Computed values

[r2SCAN+D3(BJ)] Cl2 Cu1 Na1 in P4/mmm: volume of the unit cell (4 atoms) = 73.21 Å³, volume per atom = 18.30 Å³
[mBEEF] Ir2 Mo1 Ti3 in Cmmm: volume of the unit cell = 176.5 Å³, number of formula units Z = 2
[PBE] B4 C2 V5 in Cmmm: volume of the unit cell (Z = 2) = 186.6 Å³
[r²SCAN] Al2 Ge4 La2 Sr1 in Cm: volume of the unit cell (Z = 2) = 423.2 Å³